Calculated properties

Crystal, Symmetry, Case, Method, Remark, Result
hexagonal NbN(10-10)/KPrS2(10-14) interface, -, -, r²SCAN+rVV10, -, shortest nearest-neighbor distance across the interface 2.35 Å; interface dipole (ID) 1.63 eV
monoclinic RbSb(CO3)2, C2/c, -, r2SCAN meta-GGA, -, C 2p orbital occupancy per atom 1.4; C 2p-band center vs. VBM (occupied states) -5.71 eV; O 2p orbital occupancy per atom 4.8; O 2p-band center vs. VBM (occupied states) -3.10 eV
Ba2SrMoO6, P21/c, -, r2SCAN meta-GGA, -, E_hull 0.0 meV/atom; cohesive energy 5.72 eV/atom; crystallographic density Dx 5.83 g cm⁻³
Rb3Ag, C2/m, -, r2SCAN meta-GGA, -, V/N 65.9 Å³/atom
alpha-ThC2, -, -, r2SCAN meta-GGA, -, elastic constant C11 217 GPa; elastic constant C12 85.4 GPa; elastic constant C13 95.0 GPa; elastic constant C22 176 GPa; elastic constant C23 100 GPa; elastic constant C33 169 GPa
tetragonal Sr4SbTe2Br, I4/mmm, -, r²SCAN+rVV10, -, E_hull 10 meV/atom; cohesive energy 4.02 eV/atom; crystallographic density Dx 4.61 g cm⁻³; formation energy with SOC -1.878 eV/atom
Zr53Cu26Al21 metallic glass, -, -, r2SCAN meta-GGA, a learned potential made the glass, dens. 6.269 g cm⁻³; per-atom formation energy -0.178 eV/atom
Sc5PS4, Immm, -, r2SCAN meta-GGA, -, visible transmittance T_vis at a film thickness of 10 nm 80 %; spectral width of the indefinite-permittivity range 0.00 eV; ⟨ε2^inter⟩ (800–2500 nm) 2.0
tetragonal BiGaO3, P4mm, negative charge carriers (e⁻), HSE06 + spin-orbit coupling, -, thermopower at 900 K for a doping level of 1e+18 cm⁻³ -516 μV/K; thermopower at 900 K for a doping level of 1e+19 cm⁻³ -320 μV/K; thermopower at 900 K for a doping level of 1e+20 cm⁻³ -142 μV/K
Cs2AgNbTe4, C2, -, r²SCAN+rVV10, -, E_f -0.81 eV/atom
NaSO2Br, P21/m, "neutral Na vacancy, 30-atom cell, from the pure elements", MS-B86bl, doubtful: it includes the strain energy of another functional's geometry, formation energy E_f 4.15 eV
cubic Fr3FeH6, Fm-3m, -, r2SCAN meta-GGA, -, Fe-site μ_spin magnitude (incl. SOC) 0.88 μ_B; net spin magnetic moment including spin–orbit interaction 1.00 μB per formula unit
tetragonal Hg2SiSe4, I-42m, -, Boltzmann equation in r²SCAN+rVV10, -, "Wigner coherence term as a fraction of the total lattice thermal conductivity at room temperature (r2SCAN, Boltzmann transport) 11.65 %; highest-to-lowest directional ratio of lattice thermal conductivity κl at room temperature obtained by solving the BTE with r2SCAN force constants 1.06; smallest eigenvalue of the κL tensor at room temperature (r2SCAN-BTE) 0.74 W/(m·K); average relative linewidth ⟨Γ/ω⟩ at room temperature from the r2SCAN phonon Boltzmann equation 5.13 %; average κ_lat (r2SCAN+vdW, 300 K) 0.758 W/(m·K)"
trigonal TlPbCrCl6, P312, -, r²SCAN+U+rVV10, -, me* (∥ ab) 4.0 m_e; electron effective mass me* along the c direction 3.6 m_e
tetragonal Hf4MnCu, P4/mmm, -0.5% uniaxial strain parallel to [100], PET-OMat-S (machine-learned potential), -, strain energy 0.242 meV/atom; uniaxial stress (tension positive) -0.817 GPa
"Pnma NaMgF3(101) on P4/nmm WO3(001), fit 2", -, -, r²SCAN+rVV10, -, work of separation 0.357 J m⁻²; shortest nearest-neighbor distance across the interface 2.12 Å; interface dipole (ID) 0.719 eV
monoclinic K2Li2NpO4, C2/m, -, r2SCAN meta-GGA, -, hole mass 12° off the c-axis 39 m_e
SrCaPt8B2, P6/mmm, -, r2SCAN meta-GGA, -, maximum ρλ over the transport axes 19.1 ×10⁻¹⁶ Ω m²
Au2SnSb, R-3m, -, HSE06 hybrid DFT, without LO-TO splitting, highest optical phonon frequency at Γ 115 cm^-1
bixbyite In2O3, -, Ti replacing In complexed with an O interstitial, r2SCAN meta-GGA, -, metastable (1+/0) thermodynamic transition level above the valence band edge 1.59 eV; metastable (0/1-) thermodynamic transition level above the valence band edge 1.19 eV
orthorhombic ScIrGa2, Cmcm, "+3% [010] uniaxial strain, lateral dimensions fixed", r2SCAN meta-GGA, -, frequency of the lowest Γ-point optical mode (negative values denote imaginary frequencies) 65.53 cm^-1
triclinic ScMn11B, P1, -, r2SCAN meta-GGA, -, E_f 0.01 eV/atom
monoclinic Bi2AsS2, C2/m, -, HSE06 + spin-orbit coupling, -, zero-doping Seebeck coefficient at room temperature in the third most conductive principal direction -35 μV/K; zero-doping Seebeck coefficient at 600 K in the third most conductive principal direction -25 μV/K; zero-doping Seebeck coefficient at 900 K in the third most conductive principal direction -34 μV/K
rhombohedral LiInSn2Br6, R3, -, HSE06 hybrid DFT, -, calculated energy gap 2.35 eV